Computed values

At the r2SCAN+rVV10 level, orthorhombic Cu₂HgSiSe₄ (010) with a cubic Mg₂Ge (111) overlayer shows a work of separation of 0.67 J/m², a shortest distance across of 2.25 Å and an interface dipole of -0.96 eV.
At the r2SCAN+rVV10 level, hexagonal WSe₂ (0001) with a tetragonal BaZrN₂ (001) overlayer shows a work of separation of 0.495 J/m², a shortest distance across of 3.50 Å and an interface dipole of -1.74 eV.
At the r2SCAN+rVV10 level, orthorhombic KCuO₂ (110) with a rhombohedral BaTiO₃ (112̄0) overlayer shows a work of separation of 0.49 J/m² and a shortest distance across of 2.49 Å.
According to r2SCAN+rVV10, tetragonal Cr₅B₃ (112) with a monoclinic TaTe₂ (201̄) overlayer has a work of separation of 2.25 J/m², a shortest distance across of 2.50 Å and a contact potential of 1.04 eV.